compound & symmetry & case & theory & band gap in the paramagnetic state (DMFT optics) [eV] & R(633 nm) from DMFT [%] & optical absorption coefficient α at λ = 633 nm (DMFT) [per μm] & conductivity spectral weight from 0 to 0.5 eV in DMFT, normalised to its band-theory value [%] & fraction of incident solar energy absorbed by the flat metal surface in DMFT [%] & DMFT luminous transmittance of a 10 nm thick film [%] \\
\hline
HfTi2N3 & P-3m1 & double counting: following, bands: r2scan, kelvin: 600, wavelength: 633 & r²SCAN+DMFT at 600 K with no U on the anions & 0.0 & 83 & 62.2 & 98 & 24 & 66 \\